Computed values

Task: estimate the r2SCAN result for Ca2HfO4 [Pbam, #55] (T/K = 600).
Answer: median vg (heat carriers, lowest-κ direction) 2.3 km s⁻¹ and median τ of heat-carrying phonons along the direction of lowest κ 6.2 ps

Q: What does r2SCAN+rVV10 give for BaAgScTe3 [P21/m, #11] (T/K = 300)?
A: The median vg of heat-carrying phonons along the κ_max direction is 1.3 km s⁻¹ and the median phonon lifetime (heat-carrying modes, κ_max direction) is 10 ps.

Q: What does r2SCAN+rVV10 give for CsAuPSeS2 [C2/m, #12] (T/K = 300)?
A: The median vg of heat-carrying phonons along the κ_max direction is 1.3 km s⁻¹ and the median phonon lifetime (heat-carrying modes, κ_max direction) is 12 ps.

Q: What does r2SCAN+rVV10 give for Ca2InAlSe5 [Cmc21, #36] (T/K = 300)?
A: The median vg (heat carriers, lowest-κ direction) is 1.3 km s⁻¹ and the median τ of heat-carrying phonons along the direction of lowest κ is 6.7 ps.

Q: What does r2SCAN+rVV10 give for La3Au3Sb4 [I-43d] (at 600 K)?
A: The thermal-conductivity-weighted median phonon group velocity is 2.0 km s⁻¹.

Q: What does r2SCAN give for CaSbAsO6 [P-31c] (at 600 K)?
A: The median vg (heat carriers, lowest-κ direction) is 1.9 km s⁻¹ and the median τ of heat-carrying phonons along the direction of lowest κ is 6.8 ps.

Task: estimate the r2SCAN result for Ge(PO4)F [Pnma, #62] (T/K = 300).
Answer: median vg of heat-carrying phonons along the κ_max direction 3.5 km s⁻¹ and median phonon lifetime (heat-carrying modes, κ_max direction) 5.7 ps

Q: What does r2SCAN+rVV10 give for RbMgI3 [Pnma, #62] (T/K = 300)?
A: The median vg of heat-carrying phonons along the κ_max direction is 1.1 km s⁻¹ and the median phonon lifetime (heat-carrying modes, κ_max direction) is 4.2 ps.